{"formula": "actinium aluminum germanide (AcAlGe2)", "sg": "P-3m1", "xc": "r²SCAN", "total magnetic moment per formula unit [μB]": 0.00}
{"formula": "lanthanum yttrium rhodium antimonide (La2YRh4Sb3)", "sg": "P-4m2", "xc": "r²SCAN", "total magnetic moment per formula unit [μB]": 0.96}
{"formula": "nickel oxide (Ni8O9)", "sg": "P-31m", "xc": "r2SCAN+U", "remark": "the magnetic order is undecided", "total magnetic moment per formula unit [μB]": 6.00}
{"formula": "La2FeCrO6", "sg": "P21/c", "xc": "r²SCAN", "total magnetic moment per formula unit [μB]": 2.0}
{"formula": "SbAsSe3", "sg": "P21/c", "xc": "r2SCAN+rVV10", "total magnetic moment per formula unit [μB]": 0.00}
{"formula": "UPS", "sg": "I4mm", "xc": "GGA-PBE", "total magnetic moment per formula unit [μB]": 2.23}
{"formula": "aluminum vanadium oxide (Al2VO4)", "sg": "Imma", "xc": "r2SCAN+U", "total magnetic moment per formula unit [μB]": 0.00}
{"formula": "sodium platinum silicide (NaPtSi3)", "sg": "I4mm", "xc": "r²SCAN", "total magnetic moment per formula unit [μB]": 0.00}
{"formula": "cobalt germanide (Co3Ge2)", "sg": "P-6m2", "xc": "GGA-PBEsol", "remark": "other calculations of this phase find no net moment", "total magnetic moment per formula unit [μB]": 1.82}
{"formula": "CoNiGa2 intermetallic", "sg": "P4/mmm", "xc": "r²SCAN", "total magnetic moment per formula unit [μB]": 1.15}
{"formula": "cubic cobalt diselenide", "xc": "r²SCAN", "total magnetic moment per formula unit [μB]": 0.97}
{"formula": "europium nickel silicide (Eu6Ni16Si7)", "sg": "Fm-3m", "xc": "PBE+U", "remark": "another spin order may be lower", "total magnetic moment per formula unit [μB]": 44.28}
{"formula": "TaFe4Ir intermetallic", "sg": "P3m1", "xc": "r²SCAN", "total magnetic moment per formula unit [μB]": 10.3}
{"formula": "yttrium zirconium iridium oxide (YZrIrO6)", "sg": "Pbca", "xc": "r²SCAN", "total magnetic moment per formula unit [μB]": 0.00}
{"formula": "tetragonal CoLa2O4", "sg": "I4/mmm", "xc": "GGA-PBE", "remark": "other calculations of this phase find no net moment", "total magnetic moment per formula unit [μB]": 1.59}
{"formula": "Bi12TeO20", "sg": "I23", "xc": "r2SCAN+rVV10", "total magnetic moment per formula unit [μB]": 0.00}